stannite Cu2CdGeS4 by MACE-MPA-0 (machine-learned potential) -> unit cell volume 325.4 Å³, number of formula units Z 2
Pd-Cu-Be compound PdCu2Be6 in Imma, No. 74 by r2SCAN+rVV10 -> cell volume V (Z = 4) 330.8 Å³